Computed values

Task: estimate the r²SCAN result for ReRuB4 (space group P-6m2).
Answer: theoretical bandgap energy 0.00 eV

Q: What does r2SCAN+D3(BJ) give for triclinic C₈H₁₂S₄ (space group #2) (at 1.5 GPa)?
A: The theoretical bandgap energy is 1.53 eV.

Q: What does optB88-vdW give for trigonal W₂Ti₂S₅Se₃ (space group #156)?
A: The theoretical bandgap energy is 0.00 eV.

Q: What does r²SCAN give for tetragonal CoNiGa₂ (space group #123)?
A: The theoretical bandgap energy is 0.00 eV.

Q: What does rVV10 give for monoclinic GeH₂Br₂ (dibromogermane) (space group #12) (on the lattice of GeH2Cl2)?
A: The theoretical bandgap energy is 2.39 eV.

Q: What does HSE06 give for triclinic Mn₃ReO₆ (space group #1)?
A: The theoretical bandgap energy is 1.04 eV.

Task: estimate the HSE06 result for triclinic WOBr₂I₂ (space group #2) (P-1 order with 57% unlike pairs).
Answer: theoretical bandgap energy 0.77 eV

Q: What does r2SCAN+U give for trigonal CaScPuO₆ (space group #163)?
A: The theoretical bandgap energy is 2.09 eV.

Q: What does HSE06 give for ScAlN2 (space group P-4m2)?
A: The theoretical bandgap energy is 3.32 eV.

Task: estimate the HSE06 result for monoclinic Ga₅Al₃P₅As₃ (space group #6).
Answer: theoretical bandgap energy 1.18 eV

Q: What does HSE06 give for monoclinic Mg₃MnScN₄ (space group #8)?
A: The theoretical bandgap energy is 2.17 eV.

Q: What does HSE06 give for orthorhombic AgGePS (space group #29)?
A: The theoretical bandgap energy is 1.67 eV.

Q: What does HSE06 give for tetragonal In₃SbSe₂ (space group #139)?
A: The theoretical bandgap energy is 0.00 eV.

Task: estimate the HSE06 result for Y2Bi2O7 (space group Cm).
Answer: theoretical bandgap energy 2.76 eV

Task: estimate the revTPSS result for orthorhombic CsDyCdSe₃ (space group #63) (remark: 4f levels left out).
Answer: theoretical bandgap energy 2.31 eV
When it is measured, the band gap is 2.57 eV (single crystal, (010) face).

Task: estimate the HSE06 result for the (110) surface plane of monoclinic Ca₂Nb₂O₇ (calcium pyroniobate) (space group #12) (5.5 Å film).
Answer: theoretical bandgap energy 5.55 eV
Experiment gives bulk Ca2Nb2O7 (phase not stated) a band gap of 4.3 eV (powder).